DFT results

## TlRbSiS₃ in C2/m
r²SCAN+rVV10 results
calculated lowest direct bandgap: 3.04 eV
calculated fundamental gap including spin–orbit effects: 2.61 eV

## GeP₂ (germanium diphosphide) in Pbam, O(P), site 4h at 0.05 0.9 0.5, in the growth that favours it most
r²SCAN+rVV10 with HSE06 band edges results
remark: further charges may be stable
formation energy for EF in the middle of the band gap: 1.95 eV

## Sr3In5 in Cmcm
HSE06 + SOC results
intrinsic Seebeck coefficient along the a axis at 300 K: 3 μV K⁻¹
intrinsic Seebeck coefficient along the a axis at 600 K: 9 μV K⁻¹
intrinsic Seebeck coefficient along the a axis at 900 K: 16 μV K⁻¹
thermopower S (undoped, b direction, 300 K): 4 μV K⁻¹
thermopower S (undoped, b direction, 600 K): 8 μV K⁻¹
thermopower S (undoped, b direction, 900 K): 12 μV K⁻¹

## Co₄Ca₃P₄ in I4̄3m
r²SCAN + SOC results
μ_orb of Co (spins ∥ a): 0.011 Bohr magnetons

## ZrRhNaO₄ in Imma, Rh(Zr), in the growth that favours it most
r²SCAN with HSE06 band edges results
remark: further charges may be stable; Its formation energy is below zero at every Fermi level, so either the crystal takes up this defect in bulk, or a competing phase that would limit it isn't listed
defect formation energy ΔHD,q (q = -1, EF = EV): 0.96 eV
defect formation energy ΔHD,q (q = -2, EF = EV): 3.38 eV

## Ru(0001) contact to 1L MoSSe (Se side down)
r²SCAN+rVV10 with HSE06 band edges results
remark: this method failed a lab check: a barrier's change between two contacts, against spectra
n-type Schottky barrier: 0.941 eV
p-type Schottky barrier: 1.007 eV

## a-C₅₈B₄₂ (density 1.859 g/cm³)
r²SCAN+rVV10 results
remark: a learned potential made the glass; this method failed its lab check; its conductivities tend to be low
AF thermal conductivity at 600 K: 2.22 W/(m·K)

## Hg₂LiBr₅ in P1
r²SCAN+rVV10 shifted to the HSE06 gap results
n(0): 2.06
optical permittivity ε_opt: 4.23
optical constant n at 589 nm: 2.15
birefringence Δn at long wavelengths: 0.342
birefringence at 589 nm: 0.398
Abbe number (νd): 14

## Co₂Te₂BrCl in Pmm2
r²SCAN+rVV10 results
⟨q_Bader⟩(Co): 0.44 e
⟨q_Bader⟩(Te): 0.04 e
⟨q_Bader⟩(Br): -0.42 e
⟨q_Bader⟩(Cl): -0.55 e

## TiNbCu in P4/nmm
r2SCAN results
density of states at the Fermi level: 0.88 per eV per atom

## CaZn₃C₄O₁₂ in R32, (112̄3) surface, terminated by half a layer of O, with C (out of ZnC₂), Ca, half a layer of O, O, O, half a layer of Zn, C, 2 O, 2 O (out of 3 O) and ZnC₂ beneath, from the bulk band edges
HSE06 results
conduction band minimum below the vacuum level: 1.36 eV

## Ga₂Au₄Ag in C2/m
r2SCAN results
⟨V_Bader⟩(Ag): 17.3 Å^3
⟨V_Bader⟩(Au): 20.6 Å^3
⟨V_Bader⟩(Ga): 13.0 Å^3

## Pd₂O₃ (dipalladium trioxide) in Cmmm
r2SCAN results
spectral position of the reflectivity minimum: 460 nm
reflectivity at the bottom of the spectral dip: 39 %

## Co₈WTa₃ in R3m, spins ferromagnetic
r2SCAN results
magnetic moment per atom: 1.11 Bohr magnetons per atom

## cubic BeSe(110) grown on TiO₂(110) (P4₂/mnm)
r²SCAN+rVV10 results
ideal work of separation: 0.205 J m⁻²
shortest distance across the interface: 1.52 Å
interfacial dipole: -0.423 eV

## Bi₂O₂Se (bismuth oxyselenide) in Immm
vdW-DF3-opt2 results
remark: without LO-TO splitting
top zone-centre optical mode: 337 cm-1

## GdGa6 in P4/nbm
r2SCAN results
ρλ along the worst axis: 58.4 ×10⁻¹⁶ Ω m²

## MgHgZn2S4 in I-42m, interstitial Cu
r²SCAN, against HSE06's band edges results
donor depth below Ec: 0.37 eV
min(ET − EV, EC − ET) for the deepest defect level: 0.37 eV

## Hf3GeN in Cmcm
r2SCAN results
ΔEf: -1.22 eV atom⁻¹

## rhombohedral LaAlO₃(101̄4) grown on cubic GaN(110)
r²SCAN+rVV10 results
ideal work of separation: 2.29 J m⁻²
shortest distance across the interface: 1.86 Å
interfacial dipole: -1.07 eV

## PdCs₂I₂Br₄ in I4/mmm, (112) surface, Br-terminated, with I beneath
r²SCAN+rVV10 results
tensile surface stress τ averaged over in-plane directions: 0.1 N/m

## MnGe₂Se₄ in Pnma, temperature: 300
Boltzmann equation in r²SCAN results
remark: without scattering by spins
Tr(κL)/3 (r2SCAN, T = 300 K): 0.629 W/(m·K)
smallest principal value of the lattice thermal conductivity tensor at 300 K from the Boltzmann transport equation with r²SCAN: 0.49 W/(m·K)
max-to-min anisotropy ratio of the phonon thermal conductivity at 300 K from r²SCAN BTE calculations: 1.50

## ZnV2O2F8 in P-1
r²SCAN+rVV10 results
bulk modulus B: 21 GPa

## ordered Sn₀.₁₂₅Ge₀.₁₂₅Si₀.₇₅ in Pmm2
LDA results
volume: 21.7 Å^3/atom